DFT results

Within r2SCAN+rVV10, zirconium lanthanum silicon aluminum oxide glass (La/(Zr+La+Si+Al) = 0.26, Si/(Zr+La+Si+Al) = 0.26, Al/(Zr+La+Si+Al) = 0.12) (remark: a learned potential made the glass) is found to have a density of 4.76 g/cm³.
Within r2SCAN+rVV10, I4/mmm BaO$_2$(110)/Pc Ag$_2$ZnSiO$_4$(010) is found to have a work of separation of 0.93 J/m², a shortest distance across of 2.00 Å and an interface dipole of -1.86 eV.
cristobalite-type AlPO4 in I-4 was studied in DFT-HSE06, where its lattice constant a equals 5.088 Å, its lattice constant c equals 7.406 Å, its density equals 2.112 g/cm³, its shortest distance from P to its first shell of neighbours equals 1.519 Å and its longest distance from P to its first shell of neighbours equals 1.519 Å. Experimentally, AlPO4 (berlinite (trigonal), P3121) has a density of 2.62 g/cm³ (from lattice parameters).
F$_\text{O}$ in LiScO$_2$ (lithium scandium oxide) in #141 (growth conditions giving the lowest defect formation energy) was studied in r2SCAN with HSE06 band edges (remark: further charges may be stable), where its formation energy with Fermi level in mid gap equals -1.25 eV.